First-principles data

When a-As–Se (49 at.% As and 51 at.% Se) is calculated with r2SCAN+rVV10 (remark: a learned potential made the glass), the mass per unit volume is 4.47 g cm⁻³.
When In4PAs2Sb in P-4m2, tetragonal is calculated with GFN1-xTB (tight binding), the atomic volume is 29.2 Å³ per atom.
When Zn7Ni in Fm-3m, cubic is calculated with DFT (r2SCAN), the imaginary part of the interband dielectric function at 3 eV is 20 and the imaginary part of the interband dielectric function at 5 eV is 4.3.
We ran DFT (r2SCAN) on ZrHfSi in Fmmm, orthorhombic and found that its unscreened plasma frequency is 3.45 eV, its root-mean-square Fermi velocity is 4.55 ×10⁵ m/s, its ρ0λ product is 20.2 ×10⁻¹⁶ Ω m², its smallest intraband plasma frequency is 2.74 eV, its plasma frequency along the direction where it is highest is 4.53 eV and its product of resistivity and electron mean free path along the most favourable axis is 12.1 ×10⁻¹⁶ Ω m².